Calculated properties

PBEsol+DMFT at 600 K with a fixed double counting predicts that Ti3HgH3 (Pm-3n) (double counting: fixed, kelvin: 600) has a magnetic-ion share of the DMFT DOS at the gap edge where that share is smaller (0 if gapless or if a wide band sets the gap) of 0.0 % and an electronic heat capacity coefficient by DMFT of 26.6 mJ/(mol K²).
PBEsol+DMFT at 600 K predicts that TcLiO3 (R3c) (double counting: following, kelvin: 600) has a magnetic-ion share of the DMFT DOS at the gap edge where that share is smaller (0 if gapless or if a wide band sets the gap) of 0.0 % and an electronic heat capacity coefficient by DMFT of 13.5 mJ/(mol K²).
PBEsol+DMFT at 600 K gives VSeI (P21/m) (double counting: following, kelvin: 600) a magnetic-ion share of the DMFT DOS at the gap edge where that share is smaller (0 if gapless or if a wide band sets the gap) of 0.0 % and an electronic heat capacity coefficient by DMFT of 49.2 mJ/(mol K²).
PBEsol+DMFT at 600 K with a fixed double counting predicts that Ni8VS8 (Fm-3m) (double counting: fixed, kelvin: 600) has a magnetic-ion share of the DMFT DOS at the gap edge where that share is smaller (0 if gapless or if a wide band sets the gap) of 0.0 % and an electronic heat capacity coefficient by DMFT of 15.3 mJ/(mol K²).